Calculated properties

We ran PET-OMAD-S+D3(BJ) (machine-learned potential) on InPS3 (C2/m, No. 12) and found that its unit-cell volume (20 atoms) is 393.2 Å³.
We ran WC on VMo2 (I4/mmm) and found that its unit-cell volume (6 atoms) is 87.78 Å³.
When NbSb (Cmcm) is calculated with r2SCAN, the unit-cell volume (24 atoms) is 494.4 Å³.
When cubic scandium mononitride is calculated with rSCAN, the unit-cell volume (Z = 4) is 91.34 Å³.
We ran HSE06 on BaCaNH (P63mc, No. 186) and found that its unit-cell volume (8 atoms) is 154.7 Å³.
We ran r²SCAN+rVV10 on LiBaGaN2 (P21/c, No. 14) and found that its unit-cell volume is 290.4 Å³, its number of atoms in the cell is 20 and its volume per atom is 14.52 Å³.
When In5GaSbAs5 (Cm) is calculated with AM05, the unit-cell volume is 693.1 Å³ and the number of atoms in the cell is 24.
We ran revPBE on WC-type molybdenum phosphide and found that its unit-cell volume (2 atoms) is 29.46 Å³.
We ran r²SCAN+U on Fe21Al9O40 (C2, No. 5) and found that its unit-cell volume (140 atoms) is 1448 Å³.
We ran r²SCAN+rVV10 on Hg3Bi4Sb2 (P-1, No. 2) and found that its unit-cell volume (18 atoms) is 553.9 Å³.
We ran r²SCAN+D3(BJ) on C4H9NS3 (P212121, No. 19) and found that its unit-cell volume is 811.8 Å³ and its number of formula units Z is 4.
We ran PBE on Pb2HfTiO6 (I4mm) and found that its unit-cell volume is 273.8 Å³ and its number of formula units Z is 2.